According to SevenNet-0 (machine-learned potential), Mn6GeSi (No. 200) has a conventional cell volume of 90.56 Å³ and a number of formula units Z of 1.

At the r2SCAN meta-GGA level, Sr2MgIn3 (No. 8) shows a volume of the unit cell of 361.1 Å³ and a number of atoms in the cell of 12.

According to r2SCAN meta-GGA, aluminium nitride (No. 216) has a cell volume (Z = 4) of 83.29 Å³.

According to DFT-LDA, Sb2Se2Te (No. 166) has a conventional cell volume (hexagonal axes, Z = 3) of 406.9 Å³.

At the r2SCAN meta-GGA level, Cs2CoSe2 (Ibam) shows a cell volume V (Z = 4) of 708.4 Å³.

At the GFN1-xTB (tight binding) level, ZrMoSe4 (No. 187) (remark: doubtful: it relaxed to a cell whose proportions differ from the given one's by over 8%) shows a volume of the conventional unit cell of 131.7 Å³ and a number of atoms in the cell of 6.

According to PBEsol, at 300 K with vibrations, on the crystal relaxed again in that, lanthanum hexaboride (No. 221) has a volume of the unit cell (7 atoms) of 71.33 Å³.

At the r2SCAN meta-GGA level, In3AlN2Sb2 (No. 38) shows a cell volume of 720.8 Å³, a number of formula units Z of 4 and a volume per atom of 22.53 Å³.

According to r2SCAN meta-GGA, MgZn2Sb2 (P-3m1) has a unit cell volume of 117.2 Å³ and a number of atoms in the cell of 5.

According to rVV10, Sr2TeI2 (No. 166) has a unit cell volume (hexagonal axes) of 629.7 Å³ and a number of atoms in the cell of 15.

At the MACE-MPA-0 (machine-learned potential) level, LaRu2Si2 (I4/mmm) shows a cell volume V of 179.7 Å³ and a number of formula units Z of 2.

At the r2SCAN meta-GGA level, Ti6PtZn (No. 200) shows a unit cell volume of 127.9 Å³ and a number of atoms in the cell of 8.

At the r²SCAN+rVV10 level, RbHTe (P4/nmm) shows a unit cell volume of 185.8 Å³ and a number of formula units Z of 2.

According to MACE-MPA-0 (machine-learned potential), PtNi3In4 (No. 146) has a unit cell volume (hexagonal axes, Z = 3) of 401.6 Å³.

According to MACE-MPA-0 (machine-learned potential), hcp gold (No. 194) has a cell volume (2 atoms) of 36.18 Å³.

According to SevenNet-0 (machine-learned potential), Ni2Cu3Al5 (P4/mmm) (remark: doubtful: it relaxed to a cell whose proportions differ from the given one's by over 8%) has a cell volume V of 129.2 Å³, a number of formula units Z of 1 and a volume per atom of 12.92 Å³.

According to PET-OMAD-S (machine-learned potential), CsGaTe2 (No. 5) has a unit-cell volume of 718.6 Å³ and a number of atoms in the cell of 16.

According to r2SCAN meta-GGA, YNbCo (No. 129) has a volume of the unit cell (Z = 2) of 118.2 Å³.

At the r²SCAN+rVV10 level, K4BeBi2 (No. 166) shows a unit-cell volume (hexagonal axes, Z = 3) of 870.9 Å³ and a volume per atom of 41.47 Å³.

According to optB86b-vdW, Rb4In2O3 (No. 12) has a unit cell volume of 479.2 Å³, a number of formula units Z of 2 and a volume per atom of 26.62 Å³.

At the r2SCAN meta-GGA level, YPdB4 (No. 139) shows a conventional cell volume (Z = 8) of 528.0 Å³.

At the PBE+U level, CsCoGaF6 (No. 74) shows a conventional cell volume (36 atoms) of 580.0 Å³ and a volume per atom of 16.11 Å³.

At the r2SCAN meta-GGA level, Ta3NbP4 (No. 5) shows a conventional cell volume of 252.7 Å³ and a number of formula units Z of 2.

At the rigid-ion Morse (force field) level, Sc3AlO6 (Cm) shows a cell volume (20 atoms) of 227.9 Å³.

At the r2SCAN meta-GGA level, HfGe3O8 (Pm) shows a volume of the conventional unit cell of 157.9 Å³, a number of atoms in the cell of 12 and a volume per atom of 13.15 Å³.

At the DFT (PBEsol) level, indium antimonate (No. 152) shows a unit cell volume of 298.6 Å³, a number of atoms in the cell of 18 and a volume per atom of 16.59 Å³.

At the r2SCAN meta-GGA level, CuFeI4 (I-4) (remark: not the ground state) shows a unit-cell volume (Z = 2) of 447.6 Å³ and a volume per atom of 37.30 Å³.

At the DFT (PBE) level, ZnBi2TiO6 (No. 99) shows a unit cell volume of 140.1 Å³ and a number of formula units Z of 1.

At the DFT (PBEsol) level, rutile (titania) shows a volume of the unit cell of 62.11 Å³ and a number of formula units Z of 2.

According to DFT (PBEsol), Ti4IrNi3Si4 (Pm) has a unit cell volume (12 atoms) of 158.3 Å³.

At the HSE06 hybrid DFT level, Y2Mn3NiSi4 (P-4m2) (remark: doubtful) shows a cell volume V of 169.3 Å³ and a number of formula units Z of 1.

According to r2SCAN meta-GGA, Ga9Ge2SiBiAs5 (No. 5) has a conventional cell volume (Z = 4) of 1701 Å³.